HfMoV4 (space group F-43m) by DFT-r2SCAN -> imaginary part of the dielectric constant due to interband transitions at 0.5 eV 60, imaginary part of the dielectric constant due to interband transitions at 0.75 eV 58, imaginary part of the dielectric constant due to interband transitions at 1 eV 43, imaginary part of the dielectric constant due to interband transitions at 1.25 eV 38, imaginary part of the dielectric constant due to interband transitions at 1.5 eV 43, imaginary part of the dielectric constant due to interband transitions at 2 eV 43
HgInBr (space group P4/nmm) by r2SCAN+rVV10 -> imaginary part of the dielectric constant due to interband transitions at 3 eV 11, imaginary part of the dielectric constant due to interband transitions at 5 eV 7.3
TcZr2 (space group Cmcm) by DFT-r2SCAN -> imaginary part of the dielectric constant due to interband transitions at 3 eV 23, imaginary part of the dielectric constant due to interband transitions at 5 eV 12
YAu7Zn5 (space group Imm2) by DFT-r2SCAN -> imaginary part of the dielectric constant due to interband transitions at 0.5 eV 131, imaginary part of the dielectric constant due to interband transitions at 0.75 eV 90, imaginary part of the dielectric constant due to interband transitions at 1 eV 56, imaginary part of the dielectric constant due to interband transitions at 1.25 eV 36, imaginary part of the dielectric constant due to interband transitions at 1.5 eV 31, imaginary part of the dielectric constant due to interband transitions at 2 eV 16